KSbTe<sub>2</sub> (space group R-3m, #166) / r²SCAN+rVV10 / unit cell volume (hexagonal axes, 12 atoms): 420.6 Å³
Li<sub>2</sub>BaTb<sub>2</sub>Sc<sub>2</sub>Te<sub>6</sub> (space group R-3m, #166) / DFT (r2SCAN) / cell volume (hexagonal axes): 1103 Å³ / number of formula units Z: 3 / volume per atom: 28.27 Å³